According to r²SCAN, Cu$_{7}$Si (Fm-3m, no. 225) has an isochoric heat capacity (50 K) of 45.6 J/(mol K), an isochoric heat capacity (100 K) of 120.0 J/(mol K), an isochoric heat capacity (200 K) of 172.8 J/(mol K), an isochoric heat capacity (298 K) of 186.4 J/(mol K), an isochoric heat capacity (600 K) of 196.0 J/(mol K) and an isochoric heat capacity (1000 K) of 198.4 J/(mol K).